{"formula": "PbMgSeTe", "sg": "#160", "xc": "PBEsol+SOC", "unit cell volume (hexagonal axes) [Å³]": 322.8, "number of atoms in the cell": 12}
{"formula": "LaScAl4", "sg": "#51", "xc": "r2SCAN", "cell volume V [Å³]": 242.2, "number of atoms in the cell": 12}
{"formula": "Yb2Ni4SnPb", "sg": "P4/mmm", "xc": "PBEsol", "volume of the unit cell [Å³]": 270.4, "number of atoms in the cell": 16}
{"formula": "MgVI4", "sg": "#10", "xc": "r2SCAN+D3(BJ)", "unit-cell volume (6 atoms) [Å³]": 199.5}